Simulation summary

- FrZnGaF₆ (Imma): r2SCAN meta-GGA unit cell volume (36 atoms) 556.2 Å³
- NbV₂C (Cmcm): vdW-DF3-opt1 unit cell volume 186.7 Å³, number of atoms in the cell 16, volume per atom 11.67 Å³
- HgCd4ZnTe2Se4 (Cm): r2SCAN+rVV10 unit cell volume 703.4 Å³, number of atoms in the cell 24
- Hf₃S₃Se₂Te (P3m1): vdW-DF3-opt2 unit cell volume (9 atoms) 216.1 Å³
- orthorhombic samarium orthoaluminate: vdW-DF2 unit cell volume (20 atoms) 224.6 Å³, volume per atom 11.23 Å³
- HfVO₄ (P2₁): DFT (PBEsol) unit cell volume (Z = 2) 118.6 Å³
- Ge₂N₂O (Cmc2₁): r2SCAN meta-GGA unit cell volume 277.1 Å³, number of formula units Z 4
- Ag₂CdSnS₄ (I-42m): r2SCAN meta-GGA unit cell volume 393.3 Å³, number of atoms in the cell 16
- Ba₂SeH₂ (P-3m1): r2SCAN+D4 unit cell volume 135.6 Å³, number of atoms in the cell 5
- dichromium nitride (P-31m): r2SCANh unit cell volume 98.01 Å³, number of atoms in the cell 9
- CaMg2Sb2 (P-3m1): DFT (PBEsol) unit cell volume (5 atoms) 138.9 Å³, volume per atom 27.77 Å³
- CaLaSi₄ (P6/mmm): r2SCAN meta-GGA unit cell volume (Z = 1) 125.7 Å³
- LuSi₂NbO₈ (I-4m2): SevenNet-l3i5+D3(BJ) (machine-learned potential) unit cell volume (24 atoms) 262.5 Å³
- HoMoO4Cl (C2/m): r2SCAN meta-GGA unit cell volume 475.4 Å³, number of formula units Z 4
- Ca₂Mg₂OF₆ (Fd-3m): r2SCAN meta-GGA unit cell volume 1081 Å³, number of formula units Z 8, volume per atom 12.28 Å³
- ZrTiGe (P-62m): r2SCAN meta-GGA unit cell volume 168.1 Å³, number of formula units Z 3
- Na6Si3OS8 (P21/c): MS2 unit cell volume 1571 Å³, number of formula units Z 4
- Ru₂Ir₃Be₄Si (R-3m): r2SCAN meta-GGA unit cell volume (hexagonal axes) 333.3 Å³, number of atoms in the cell 30
- face-centered cubic lithium metal: MACE-MPA-0 (machine-learned potential) unit cell volume 79.98 Å³, number of atoms in the cell 4
- Ba₂UP₂O₁₀ (C2/m): HSE06 hybrid DFT unit cell volume (Z = 2) 477.0 Å³
- Ti₅Ta (Amm2): r2SCAN meta-GGA unit cell volume 210.1 Å³, number of atoms in the cell 12
- Mn3SiO8 (Cmmm): r2SCAN meta-GGA unit cell volume (24 atoms) 211.9 Å³
- NbMoRuC (P-6m2): HSE06 hybrid DFT unit cell volume 104.5 Å³, number of formula units Z 2
- MgCd₃O₄ (Cmmm): DFT (PBEsol) unit cell volume 195.4 Å³, number of formula units Z 2, volume per atom 12.21 Å³